With rVV10, we obtain for monoclinic BiSbTe3 [#10] a lowest ω_opt(Γ) (< 0 if imaginary) of 33.85 1/cm.
Calculations on α-ScO(OH) [Pnma] with r2SCAN shifted to the HSE06 gap yield an energy at which direct absorption first reaches 1 per micrometre of 6.84 eV, a theoretical optical absorption onset relative to Eg of 0.30 eV, an energy at which direct absorption first reaches 10 per micrometre of 7.10 eV, a direct absorption coefficient at 589 nm of 0.00 per μm and an ideal solar cell efficiency for a 0.5 μm thick absorber with direct absorption only of 0.0 %.
With PET-OMAD-S (machine-learned potential), we obtain for Mg4IrCu [I422] (at 2.5 GPa) a lowest ω_opt(Γ) (< 0 if imaginary) of 112.8 1/cm.
Calculations on Ba5AuZn4 [P4/mmm] with DFT-r2SCAN yield a real dielectric function ε1(633 nm) of -2.3 and an imaginary relative permittivity (2nk) at 633 nm of 10.